When K3TaSeTe3 (space group Cm) (Cm order with 50% unlike pairs) is calculated with SevenNet-0 (machine-learned potential), the volume per atom is 37.9 A^3/atom.
We ran r2SCAN on Sr2Pd12Ge7 (space group P-6) and found that its calculated electronic band gap is 0.00 eV.
When Sc₈As₃NS₃ (space group R-3m) is calculated with r2SCAN, the Sc 3d orbital occupancy per atom is 1.8, the normalized first moment of the occupied Sc 3d projected density of states about EF is -2.79 eV, the As 4s orbital occupancy per atom is 1.5, the normalized first moment of the occupied As 4s projected density of states about EF is -11.49 eV, the As 4p orbital occupancy per atom is 4.0 and the normalized first moment of the occupied As 4p projected density of states about EF is -3.31 eV.
We ran r2SCAN with spin–orbit coupling on holes in Ba₂P₂TeO₉ (space group P-1) and found that its maximum PF/τ at 300 K is 6.3 ×10¹⁰ W/(m K² s), its maximum PF/τ at 600 K is 5.8 ×10¹⁰ W/(m K² s) and its maximum PF/τ at 900 K is 5.4 ×10¹⁰ W/(m K² s).